With DFT-r2SCAN, we obtain for Sn2Rb2O3 (R-3m, #166) an AMSET-calculated p-type mobility at room temperature along the axis with the second-highest mobility of 76 cm²/(V s), a POP share of the total hole scattering rate at room temperature (pure crystal) of 100 %, an AMSET electrical conductivity at room temperature for a hole concentration of 10¹⁹ cm⁻³ of 171 S/cm and a hole drift mobility μ computed using AMSET at a carrier density of 10¹⁹ cm⁻³ and 300 K of 107 cm²/(V s).
With PET-MAD-S 1.6+D3(BJ) (machine-learned potential), we obtain for an isolated sheet of Bi4Sb2Te9 (C2/m, #12) (2 layers) an energy of cleavage of 0.33 J/m^2.
Calculations on TeSe5 (P2, #3) (start: r²SCAN) with G0W0 from r2SCAN yield a minimum direct G0W0 band gap (r2SCAN starting point) of 0.84 eV and an energy difference between the lowest direct and fundamental quasiparticle gaps (G₀W₀, r²SCAN starting point) of 0.03 eV.
Calculations on ZnNa6S4 (P63mc, #186) with r2SCAN+rVV10 yield an average volume per atom of 21.1 A^3/atom.
Calculations on ordered Mg0.25Zn0.75O (P3m1, #156) with DFT-PBEsol (remark: doubtful) yield an εs of 8.8.
With DFT-r2SCAN, we obtain for Dy2O2Te (I4/mmm) a deformation potential constant for holes of 6.1 eV, an AMSET-calculated p-type mobility at room temperature along the axis with the second-highest mobility of 37 cm²/(V s) and an AMSET electrical conductivity at room temperature for a hole concentration of 10¹⁹ cm⁻³ of 55 S/cm.
Calculations on AgNi2Si (Fm-3m, #225) with DFT-PBEsol yield a lowest zone-center optical phonon frequency (negative if imaginary) of 175.2 cm-1.
With r2SCAN+rVV10, we obtain for PbTl4Se3 (P4/ncc, #130) a mass density of 9.10 g/cc, an energy above the convex hull of competing phases of -2 meV per atom and a cohesive energy Ec of 3.07 eV atom⁻¹. Experiment gives it a density of 9.067 g/cm³ (tetragonal, calculated from lattice parameters, X-ray).
Calculations on chalcopyrite lithium indium ditelluride (I-42d, #122) with DD-r2SCANH with spin-orbit coupling yield a bandgap difference (lowest direct − fundamental, DD-r2SCANH) of 0.00 eV.
Calculations on CuTi2 (I4/mmm, #139) with DFT-r2SCAN yield a mass density of 5.80 g/cc, a cohesive energy Ec of 4.54 eV atom⁻¹ and a density of states at the Fermi level of 0.45 per eV per atom.
Calculations on zirconium oxysulfate (ZrO(SO4)) (C2/c, #15) with a symmetry test for piezoelectricity yield a magnitude of the longitudinal piezoelectric coefficient d33 along c of 0.0 pC/N, a maximum electromechanical coupling coefficient k_t² of 0.0 %, a maximum longitudinal piezoelectric strain coefficient of 0.0 pC/N, a maximum longitudinal piezoelectric stress coefficient of 0.00 C/m2, a max. clamped-film piezoelectric constant e31,f of 0.00 C/m2 and a largest g33 over all crystal orientations of 0 mV m/N.
With DFT-r2SCAN, we obtain for Ir2As (Fm-3m, #225) an average volume per atom of 15.7 A^3/atom.